PtCo4Al5 (P4/m) by r2SCAN+SOC -> net spin moment 0.2 μB/atom
NaAg2ScCl6 (R-3), +2% uniaxial deformation along [1-100] by r2SCAN -> lowest ω_opt(Γ) (< 0 if imaginary) 32.00 cm⁻¹, ε∞ (isotropic average) 3.428, orientationally averaged refractive index in the long-wavelength limit 1.851
zinc-blende indium monophosphide (F-43m), vacancy-assisted diffusion of substitutional Ga on In sites, 3- charge state by HSE06 -> 3D migration energy barrier Em 2.33 eV, energy at the top of the highest solute-atom jump 2.33 eV
Pd8Ni3Pt (P1), +0.8% uniaxial strain along [100] by PBEsol -> largest Pt–ligand distance in the first coordination shell 2.939 angstrom, avg. transverse strain εT -0.310 %
HfAgAu (P4/mmm) by r2SCAN -> quadrupole asymmetry parameter for silver 0.00
SnCaF4 (P4/mmm) by PET-MAD-S 1.6+D3(BJ) (machine-learned potential) -> average volume per atom 15 Å³/atom
BaZrAsPO8 (Cm), -1.6% biaxial strain in the (001) plane by PBEsol -> lowest ω_opt(Γ) (< 0 if imaginary) -46.58 cm⁻¹, ε∞ (isotropic average) 3.256, orientationally averaged refractive index in the long-wavelength limit 1.804
SrRhF5 (C2/c) by r2SCAN with spin–orbit coupling -> SOC-induced split-off energy of the valence band 0.14 eV, valence-band spin splitting Δv 0.00 meV, spin-splitting parameter α of the valence band 0.00 eV Å, conduction-band spin splitting 0.00 meV, coefficient α of the linear-in-k spin splitting in the conduction band 0.00 eV Å
Ir3CuN (Pm-3m) by PBEsol -> νH 0.361, polycrystalline longitudinal sound velocity 4.943 km/s, polycrystalline transverse sound velocity 2.304 km/s, elastic-constant Debye temperature TD 329.7 K
W3MoSe4S4 (P3m1), mobile electrons by HSE06 with spin–orbit coupling -> Seebeck coefficient S at T = 600 K and doping concentration 1e+18 cm⁻³ -559 μV K⁻¹, Seebeck coefficient S at T = 600 K and doping concentration 1e+19 cm⁻³ -361 μV K⁻¹, Seebeck coefficient S at T = 600 K and doping concentration 1e+20 cm⁻³ -169 μV K⁻¹, Seebeck coefficient S at T = 600 K and doping concentration 1e+21 cm⁻³ -64 μV K⁻¹
Sr5Ag2O8 (I4/mmm) by r2SCAN -> Pugh's ratio B/G 2.48, longitudinal speed of sound 5.13 km/s, shear sound velocity 2.63 km/s, Debye sound velocity vD 2.95 km/s, Debye temperature θD 356 K, minimum lattice thermal conductivity κ_min 0.95 W/m·K
CaGa2Sb2 (P63/mmc) by r2SCAN+rVV10 -> main component Vzz of the EFG tensor at Ca 0.50 ×10²¹ V/m², quadrupole asymmetry parameter for calcium 0.00, magnitude of e²qQ/h at the Ca site 0.491 MHz, max. NQR freq. (Ca) 0.105 MHz, main component Vzz of the EFG tensor at Ga -5.27 ×10²¹ V/m², quadrupole asymmetry parameter for gallium 0.00
BiAsS3 (Pnma) by r2SCAN+rVV10 -> NLO coefficient d_powder 0.00 pm/V, largest second-harmonic generation d coefficient for all-parallel polarisations 0.00 pm/V
Y2Pd2Al3 (C2/m) by r2SCAN -> small-sphere absorption in water over the 400–700 nm range 22 μm²/μm³, small-sphere absorption in water over the 700–1350 nm range 5.4 μm²/μm³
Ca2Pt3Sn5 (Cmc21) by r2SCAN -> twice the first moment of the Eliashberg function α²F(ω) in r2SCAN 47 meV², Allen-Dynes logarithmic average frequency ωln calculated with the r2SCAN functional 10.6 meV
Cs3NaCr2O8 (P-3m1) by r2SCAN -> distance to the convex hull 4 meV/atom, cohesive energy per atom 4.48 eV/atom, density ρ 4.06 g/cc
Sb4GaN4As (I-4m2) by vdW-DF-cx (remark: doubtful) -> DOS within ~0.2 eV of EF 0.357 states/eV per atom
film of beryllium telluride (110) (F-43m) on zinc tin phosphide (110) (I-42d), fit 3 by r2SCAN+rVV10 with HSE06 band edges (remark: this method missed its lab check) -> valence band lineup (BeTe measured from ZnSnP2) -0.03 eV, conduction band lineup (BeTe measured from ZnSnP2) 0.64 eV
Rb2In3 (I4/mmm) by r2SCAN -> shortest In–In bond length 2.83 angstrom, shortest Rb–Rb bond length 3.49 angstrom, Rb–In nearest-neighbor distance 3.83 angstrom
La5Ru2Ag (I4/mcm) by r2SCAN -> Re εr at 633 nm wavelength -6.4, imaginary dielectric function ε2(633 nm) 23
In2Cr2TiS6 (C2/m) by r2SCAN (remark: has imaginary modes; may be too low, without LO-TO splitting) -> high-frequency edge of the phonon DOS 367 cm⁻¹
C12H16ClN3O2S (P-1) by r2SCAN with spin–orbit coupling -> r2SCAN band gap with spin-orbit coupling 3.50 eV
Nb2Si3C5 (I-4m2), -2.4% biaxial strain in the (001) plane by r2SCAN -> (001) out-of-plane strain 2.024 %
Cd2GeSiAs4 (I-4), (1 1 0) facet, As termination above CdGe, from the bulk band edges by r2SCAN+rVV10 -> E_vac − E_CBM 4.4 eV